{"compound": "monoclinic K2CaZrS4", "space_group": "P2/m", "method": "r²SCAN", "unit cell volume [Å³]": 198.6, "number of atoms in the cell": 8, "volume per atom [Å³]": 24.82}
{"compound": "monoclinic Mn4AlF15", "space_group": "C2/c", "method": "r2SCAN+U", "unit cell volume (80 atoms) [Å³]": 972.8}
{"compound": "Rb2K2AuICl2", "space_group": "P2/m", "method": "rev-vdW-DF2", "unit cell volume [Å³]": 309.9, "number of atoms in the cell": 8}
{"compound": "monoclinic Zr3Pd2Ni2P4", "space_group": "Pm", "method": "r²SCAN", "unit cell volume [Å³]": 173.8, "number of atoms in the cell": 11}
{"compound": "rhombohedral Cs4Ag4Tl4BiSb3", "space_group": "R3m", "method": "GGA-PBEsol", "unit cell volume (hexagonal axes) [Å³]": 1683, "number of formula units Z": 3}
{"compound": "cubic TiNi2Si", "space_group": "Fm-3m", "method": "r2SCAN+rVV10", "unit cell volume (Z = 4) [Å³]": 188.1, "volume per atom [Å³]": 11.76}
{"compound": "monoclinic Cu2HgGeS3Se", "space_group": "Cm", "method": "PBE0-1/3", "unit cell volume (Z = 2) [Å³]": 331.8}
{"compound": "orthorhombic CuFe2VS4", "space_group": "Fmm2", "method": "r2SCAN+rVV10", "unit cell volume [Å³]": 599.0, "number of atoms in the cell": 32, "volume per atom [Å³]": 18.72}
{"compound": "rhombohedral Sc4Pt2Ag", "space_group": "R-3m", "method": "GGA-PBEsol", "unit cell volume (hexagonal axes) [Å³]": 410.5, "number of formula units Z": 3, "volume per atom [Å³]": 19.55}
{"compound": "rhombohedral CaSiGe", "space_group": "R3m", "method": "r²SCAN", "unit cell volume (hexagonal axes, Z = 3) [Å³]": 208.3, "volume per atom [Å³]": 23.14}
{"compound": "rhombohedral PtRu", "space_group": "R-3m", "method": "GGA-PBEsol", "unit cell volume (hexagonal axes) [Å³]": 84.90, "number of formula units Z": 3, "volume per atom [Å³]": 14.15}
{"compound": "cubic Cs4CaPb3F12", "space_group": "Im-3m", "method": "r²SCAN", "unit cell volume (Z = 2) [Å³]": 861.2}
{"compound": "trigonal SnSi2CGe2", "space_group": "P3m1", "method": "GGA-PBEsol", "unit cell volume [Å³]": 232.9, "number of formula units Z": 2}
{"compound": "monoclinic SnPb5Ge6Si8", "space_group": "Pm", "method": "GGA-PBE", "unit cell volume [Å³]": 546.9, "number of formula units Z": 1}
{"compound": "tetragonal Ra2Sr2SiGe", "space_group": "P-4m2", "method": "r²SCAN", "unit cell volume [Å³]": 254.9, "number of formula units Z": 1, "volume per atom [Å³]": 42.48}
{"compound": "cubic WS3", "space_group": "Pm-3m", "method": "PET-OMat-S (machine-learned potential)", "unit cell volume [Å³]": 102.7, "number of atoms in the cell": 4, "volume per atom [Å³]": 25.68}
{"compound": "hexagonal Ba2SrAg6", "space_group": "P6/mmm", "method": "r²SCAN", "unit cell volume (9 atoms) [Å³]": 259.1, "volume per atom [Å³]": 28.79}
{"compound": "LiCa2Cu4FeO8", "space_group": "P-4m2", "method": "r2SCAN+U", "unit cell volume [Å³]": 171.5, "number of formula units Z": 1}
{"compound": "Tm3NiGe3", "space_group": "C2/c", "method": "GGA-PBE", "unit cell volume (Z = 4) [Å³]": 577.1}
{"compound": "tetragonal KLaHf2S6", "space_group": "P4/mmm", "method": "GGA-PBE", "unit cell volume (10 atoms) [Å³]": 245.4}
{"compound": "orthorhombic YCo2SiAs", "space_group": "Fmm2", "method": "HSE", "remark": "doubtful", "unit cell volume (20 atoms) [Å³]": 309.9}
{"compound": "hexagonal LaPtSn", "space_group": "P-6m2", "method": "PET-MAD-S 1.6 (machine-learned potential)", "unit cell volume [Å³]": 76.19, "number of formula units Z": 1, "volume per atom [Å³]": 25.40}
{"compound": "CdZn2Se3", "space_group": "P3m1", "method": "MACE-MPA-0 (machine-learned potential)", "unit cell volume [Å³]": 154.6, "number of formula units Z": 1, "volume per atom [Å³]": 25.77}
{"compound": "hexagonal AgAuSe", "space_group": "P63/mmc", "method": "PET-MAD-S 1.6 (machine-learned potential)", "remark": "doubtful: it relaxed to a cell whose proportions differ from the given one's by over 8%", "unit cell volume [Å³]": 125.3, "number of atoms in the cell": 6}
{"compound": "tetragonal SrTiNiAs2", "space_group": "I-4m2", "method": "GGA-PBEsol", "unit cell volume [Å³]": 195.4, "number of formula units Z": 2, "volume per atom [Å³]": 19.54}
{"compound": "Ru2VGe", "space_group": "Fm-3m", "method": "PBE+D3", "unit cell volume [Å³]": 211.8, "number of formula units Z": 4}
{"compound": "orthorhombic Sc2Pt4GeSi", "space_group": "Amm2", "method": "r²SCAN", "unit cell volume [Å³]": 259.8, "number of atoms in the cell": 16}
{"compound": "MoP2O7", "space_group": "Pa-3", "method": "r2SCAN+U", "unit cell volume [Å³]": 568.8, "number of atoms in the cell": 40}
{"compound": "tetragonal Al6P5As", "space_group": "P-4m2", "method": "GFN1-xTB (tight binding)", "unit cell volume [Å³]": 257.6, "number of formula units Z": 1}
{"compound": "hexagonal Hf3N4", "space_group": "P63/m", "method": "r²SCAN", "unit cell volume (14 atoms) [Å³]": 203.6, "volume per atom [Å³]": 14.54}
{"compound": "hexagonal Ba2Au6Si3", "space_group": "P-62m", "method": "r²SCAN", "unit cell volume (11 atoms) [Å³]": 244.5}
{"compound": "tetragonal Rh5Zn2Ga37", "space_group": "P422", "method": "r²SCAN", "unit cell volume (Z = 1) [Å³]": 764.3}